Simulation summary

| compound | symmetry | theory | result |
|---|---|---|---|
| face-centered cubic gold | - | optB88-vdW | unit cell volume (4 atoms) 71.98 Å³; volume per atom 17.99 Å³ |
| 4H-Cu | P63/mmc | GFN1-xTB (tight binding) | unit cell volume (4 atoms) 55.93 Å³ |
| Ge1 Mo1 O6 Sr2 | P4/mmm | r²SCAN+rVV10 | volume of the conventional unit cell 236.8 Å³; number of atoms in the cell 20 |
| As1 Ca1 O8 P1 Zr1 | Cm | r²SCAN+rVV10 | unit cell volume 321.2 Å³; number of atoms in the cell 24 |
| Ge4 Hf1 Ni2 Zr1 | P4mm | r2SCAN | unit cell volume 127.8 Å³; number of formula units Z 1; volume per atom 15.97 Å³ |
| Nb (columbium) | Im-3m | MACE-MPA-0 (machine-learned potential) | unit-cell volume (2 atoms) 36.50 Å³ |
| Cu2ZrO5 | P-1 | r2SCAN | volume of the unit cell (Z = 4) 340.2 Å³; volume per atom 10.63 Å³ |
| Rb2MnSeS2 | C2/m | r²SCAN+rVV10 | unit cell volume (Z = 4) 715.4 Å³; volume per atom 29.81 Å³ |
| Cd1 Pb1 Se1 Te1 | P3m1 | PET-OMat-S+D3(BJ) (machine-learned potential) | unit-cell volume 266.2 Å³; number of formula units Z 2 |
| Gd1 N2 U1 | R-3m | r2SCAN | volume of the unit cell (hexagonal axes) 181.0 Å³; number of atoms in the cell 12 |
| α-lithium iridate | C2/m | r2SCAN | unit cell volume (Z = 4) 214.4 Å³ |
| Au3SnP7 | P21/m | r2SCAN | cell volume (Z = 2) 427.7 Å³; volume per atom 19.44 Å³ |
| Ca1 Mn1 O6 Rh2 | P6_3/mcm | r²SCAN+U | volume of the conventional unit cell 258.6 Å³; number of atoms in the cell 20 |
| Rb3 Se4 V1 | I-43m | HSE06 | unit cell volume (Z = 2) 572.9 Å³ |
| Al3 In4 P4 Sb3 | R3m | r2SCAN | cell volume (hexagonal axes, Z = 3) 1142 Å³; volume per atom 27.20 Å³ |
| Na2ZnSnS4 | I-42m | PBEsol | volume of the unit cell (16 atoms) 391.8 Å³ |